According to AFQMC on cohesion (against r2SCAN+rVV10), Na2PRb (Fm-3m, #225) has a change in cohesive energy on going from DFT to auxiliary-field QMC of -0.06 eV atom⁻¹.